Formula  Symmetry  Method  Result
K2Ba7Al12O24Te  R3m  r2SCAN  unit cell volume (hexagonal axes, 138 atoms) 2680 Å³
CuPd2Zr  I4/mmm  HSE06  unit cell volume (Z = 2) 124.2 Å³
Sn2Ga2Ni3  C2/m  PBE  unit cell volume (Z = 2) 233.6 Å³; volume per atom 16.69 Å³
HgPbSeTe  P3m1  r2SCAN  unit cell volume (4 atoms) 148.9 Å³
In4NiK  P4/nbm  r2SCAN  unit cell volume 337.9 Å³; number of formula units Z 2; volume per atom 28.16 Å³
Al5Zn  P-3m1  vdW-DF3-opt2  unit cell volume 96.78 Å³; number of atoms in the cell 6
WP  P-6m2  PBE+rVV10L  unit cell volume 29.06 Å³; number of atoms in the cell 2
Ga2Ti6BC  Fm-3m  WC  unit cell volume (Z = 4) 580.8 Å³; volume per atom 14.52 Å³
CaRu2Ge2  I4/mmm  r2SCAN  unit cell volume (Z = 2) 180.5 Å³
alpha-La2S3  -  SCAN  unit cell volume 503.0 Å³; number of formula units Z 4
Hf2ZnSbAs2  P-4m2  LDA  unit cell volume 112.0 Å³; number of atoms in the cell 6; volume per atom 18.66 Å³
C15H10N4  P-1  r2SCAN+rVV10  unit cell volume 620.0 Å³; number of atoms in the cell 58
B13O2  R-3m  r2SCAN  unit cell volume (hexagonal axes) 332.1 Å³; number of atoms in the cell 45
GaHgCsF6  P312  PBEsol  unit cell volume 177.0 Å³; number of atoms in the cell 9
TiTaAl2  Pmmn  r2SCAN  unit cell volume (Z = 2) 130.0 Å³
SnGeO4  P2/c  PBEsol  unit cell volume 126.3 Å³; number of formula units Z 2; volume per atom 10.52 Å³
antifluorite SnK2Cl6  -  r2SCAN+rVV10  unit cell volume 965.2 Å³; number of formula units Z 4
HgZn5Te6  P3m1  WC  unit cell volume 346.3 Å³; number of formula units Z 1; volume per atom 28.86 Å³
ZnAgAl  P-6m2  PBEsol  unit cell volume 48.09 Å³; number of formula units Z 1
Bi9Lu6PbTe24  Cm  r2SCAN+rVV10  unit cell volume 2722 Å³; number of formula units Z 2
C9H5N  P-1  rVV10  unit cell volume (30 atoms) 325.3 Å³; volume per atom 10.84 Å³
MnNbTi4  C2/m  r2SCAN  unit cell volume 190.4 Å³; number of formula units Z 2
RuLa2Ge3  Fmmm  r2SCAN  unit cell volume 1106 Å³; number of formula units Z 8
Li2AgP  P63/mmc  PW91  unit cell volume (8 atoms) 126.7 Å³